First-principles data

Formula, Space group, System, Theory, Remark, Result
diamond-cubic Si, -, "vacancy-assisted diffusion of substitutional In on Si sites, -1 charge state", r2SCAN meta-GGA, "In r2SCAN, at the lowest form, the triplet lies only +0.02 eV from the closed shell before it relaxes, and it has a path only in the smaller cell; this method missed its lab check", ΔE_m for three-dimensional migration 2.16 eV
GaNi₆Pt, "P6̄m2, hexagonal", -, r²SCAN + spin-orbit coupling, -, orbital magnetic moment of platinum with spins along c 0.091 Bohr magnetons; Pt orbital magnetic moment (spin quantization axis along a) 0.106 Bohr magnetons
BaIn3Sn2, C2/m, -, r2SCAN meta-GGA, -, Drude plasma energy ħΩ_p 3.32 eV; rms band velocity at the Fermi level 6.24 ×10⁵ m/s; electrical resistivity times electron MFP 29.7 ×10⁻¹⁶ Ω m²; smallest principal plasma frequency 2.32 eV; maximum plasma frequency 4.36 eV; resistivity × MFP along the best axis 18.8 ×10⁻¹⁶ Ω m²
HfTa2W3, Cmm2, -, PET-OMAD-S (machine-learned potential), -, softest optical mode frequency at q = 0 (negative if unstable) 28.94 cm^-1
BaGeNi₂, "Pmmn, orthorhombic", "(001) face, top layer Ba, then Ni₂Ge", r2SCAN meta-GGA, -, electron work function 1.59 eV
La4CoSn2, I4/mmm, -, r2SCAN meta-GGA, -, cell volume per atom 31.8 Å^3/atom
Al₈Hf₂Pd, "P4/mmm, tetragonal", -, r2SCAN meta-GGA, -, Pd NQCC (absolute value) 72.6 MHz; frequency of the uppermost Pd NQR line 21.8 MHz
Rb4MgCdSn2, C2/m, -, r2SCAN meta-GGA, -, distance to the convex hull 0.0 meV per atom; E_coh 1.79 eV/atom; ρ 3.50 g/cc; formation energy with SOC -0.259 eV/atom
InAl3P4, P-43m, holes, r²SCAN + spin-orbit coupling, -, S at carrier concentration 1e+18 cm⁻³ and T = 300 K 597 μV/K; S at carrier concentration 1e+19 cm⁻³ and T = 300 K 400 μV/K; S at carrier concentration 1e+20 cm⁻³ and T = 300 K 214 μV/K; S at carrier concentration 1e+21 cm⁻³ and T = 300 K 69 μV/K
YPd₃ (100)/CaHI (001) stack, -, -, r²SCAN+rVV10, -, shortest interfacial contact distance 2.84 Å; dipole-induced potential shift at the interface 0.92 eV
Ca2AuSi, P21/m, -, r2SCAN meta-GGA, -, width of the hyperbolic frequency range 0.12 eV; interband ε_2 averaged over 800–2500 nm 18
KNaO₅Si₂, "P2₁/c, monoclinic", -, r2SCAN meta-GGA, -, energy spacing of the two uppermost valence bands 0.00 eV